Na3CrV2Te6 in C2/m by r2SCAN+rVV10 → magnetisation 0.27 T, spin polarisation at Fermi level 73 %
UFeRbS$_{3}$ in No. 63 by r²SCAN → magnetisation 0.077 T, spin polarisation at Fermi level -100 %
AuPtMn$_{2}$Sb$_{2}$ in No. 160 by r²SCAN → magnetisation 0.84 T, spin polarisation at Fermi level 70 %
VSrNa$_{2}$Cl$_{6}$ in No. 146 by r2SCAN+U+rVV10 → magnetisation 0.14 T
Zn$_{2}$Ni$_{6}$Fe in No. 189 by r²SCAN → magnetisation 0.63 T, spin polarisation at Fermi level -40 %
Fe$_{3}$Cr in No. 65 by r²SCAN → magnetisation 1.73 T, spin polarisation at Fermi level 25 %
Zn$_{2}$PtSc$_{8}$ in No. 12 by r²SCAN → magnetisation 0.071 T, spin polarisation at Fermi level -3 %
PtCo$_{7}$ in No. 225 by r²SCAN → magnetisation 1.74 T, spin polarisation at Fermi level -68 %
Sc6PdSn2 in P-62m by r²SCAN → magnetisation 0.23 T, spin polarisation at Fermi level 51 %
BaCu4O4 in P4/nbm by r²SCAN → magnetisation 0.18 T, spin polarisation at Fermi level -95 %
CuPdV in No. 129 by r²SCAN → magnetisation 0.16 T, spin polarisation at Fermi level 25 %
MnFe2Ir in I4/mmm by r²SCAN → magnetisation 0.54 T, spin polarisation at Fermi level -36 %